Formula  Symmetry  Case  Method  100 × F$_{cubic}$/F$_{harmonic}$ at classical thermal displacements  4ph percentage of the scattering rate of heat-carrying modes  Wave-like tunneling share of κ$_L$ in percent
Au1 Ba1 P1 Sr1  F$\bar{4}$3m  at 300 K  r2SCAN+rVV10  23  11  10
Ge2 O9 Sr3 Ti1  P$\bar{3}$m1  at 600 K  DFT (r2SCAN)  19  16  27
CsCl-type RhAl  -  at 300 K  DFT (r2SCAN)  14  5  0.00
Al1 O8 Sr4 Ta1  Cmmm  at 300 K  DFT (r2SCAN)  14  10  8
Sb4 Sn1 Te7  P$\bar{3}$m1  at 300 K  r2SCAN+rVV10  21  10  19
Ac1 I1 S1  R$\bar{3}$m  at 600 K  r2SCAN+rVV10  27  16  5
CaYbInS4  Pnma  at 300 K  r2SCAN+rVV10  21  9  4
Au1 Ge1 S1  Pmn2$_1$  at 300 K  DFT (r2SCAN)  21  9  2
4H-AlN  P6$_3$mc  at 300 K  DFT (r2SCAN)  12  2  0.00
Ca7 Cu1 O12 Pt2  C2  at 600 K  DFT (r2SCAN)  22  15  42
Bi1 I1 Ni1 O6  P$\bar{3}$1c  at 600 K  DFT (r2SCAN)  20  13  19
Al1 Fe1 Ir1 Zr1  F$\bar{4}$3m  at 600 K  DFT (r2SCAN)  14  5  2